DFT results

* Sc3PtAl3Si2 (P-62m): r2SCAN volume 17.1 Å³ per atom
* orthorhombic FeIr2 (#63), 193Ir Mössbauer resonance: r2SCAN mean isomer shift against Ir metal 0.44 mm/s
* monoclinic Na2Sr2US6 (#12): r²SCAN+rVV10 shifted to the HSE06 gap calculated onset above band gap 0.41 eV, onset of direct absorption at 10 per μm 2.84 eV, direct absorption at 589 nm 0.00 per μm, efficiency of an ideal solar cell 0.5 μm thick by direct absorption 8.8 %
* C22H28MnN4O6 (P-1): r²SCAN+rVV10 elastic constant (C24) 6.1 GPa, elastic constant (C25) 3.7 GPa, elastic constant (C26) 0.3 GPa, elastic constant (C34) 4.2 GPa, elastic constant (C35) 23.5 GPa, elastic constant (C36) 5.6 GPa
* trigonal Rb3Na(SeO3)2 (#164): HSE06 calculated band gap 5.49 eV
* rhombohedral K3U2Se6 (#167): r²SCAN+rVV10 formation energy -1.52 eV per atom
* FeNi3(100) (Pm-3m) grown on ZrN(100) (Fm-3m): r²SCAN+rVV10 work of separation 2.99 J/m², shortest distance across 2.10 Å, contact potential 2.58 eV
* monoclinic PtTe2I (#12): r²SCAN+rVV10 states at the Fermi level 0.43 per eV per atom
* tetragonal ScRh2B2 (#139): r2SCAN volume 11.9 Å³ per atom
* monoclinic Y2Si4CN6 (#14): r2SCAN distance to the next valence band 0.00 eV
* Lu2SbTe (Fd-3m): r2SCAN (remark: doubtful: it includes the strain energy of another functional's geometry) formation energy -1.28 eV per atom
* orthorhombic Sr2Pt (#58): r2SCAN shear modulus 14.7 GPa, Young's modulus 37.5 GPa, Poisson ratio 0.28, density 5.44 g/cm³, hydrostatic bulk modulus 27.9 GPa, universal anisotropy index 0.37
* orthorhombic BiInTe (#62): r²SCAN+rVV10 shifted to the HSE06 gap refractive index at long wavelengths 3.80, electronic permittivity 14.5, refractive index at 589 nm 5.03, birefringence at long wavelengths 0.393, birefringence at 589 nm 1.254, onset of direct absorption at 1 per μm 1.04 eV
* rhombohedral Au3AsS3 (#161): r²SCAN + spin-orbit coupling undoped Seebeck coefficient with scattering by density of states (900 K) -960 μV/K
* laihunite (Fe3Si2O8), (100) slab, O-terminated, with FeSiO2 beneath, from the bulk band edges: HSE06 surface electron affinity 5.19 eV
* trigonal Sb4TeSe3I4 (#156): TM mean electron effective mass 1.34 electron masses